DFT results

| Compound | Space group | Theory | Result |
|---|---|---|---|
| SrMgGe | Pnma | LDA | cell volume V (Z = 4) 290.6 Å³; volume per atom 24.22 Å³ |
| CaScIr5P2 | P4/mmm | GGA-PBEsol | cell volume V 137.2 Å³; number of formula units Z 1; volume per atom 15.25 Å³ |
| YCl3 | C2/m | PET-OMat-S+D3(BJ) (machine-learned potential) | cell volume V (Z = 4) 480.1 Å³; volume per atom 30.00 Å³ |
| InFeO3 | R32 | GGA-PBE | cell volume V (hexagonal axes, 30 atoms) 352.6 Å³ |